DFT results

compound, space group, method, mean absorption cross section per unit volume of a small sphere in water at wavelengths from 400 to 700 nm [μm² per μm³]
Cu2Bi3Sb3O14, "R-3m, No. 166", r²SCAN+rVV10, 1.4